BaPdO₃ in No. 194 by HSE06 hybrid DFT => volume of the unit cell 147.8 Å³, number of atoms in the cell 10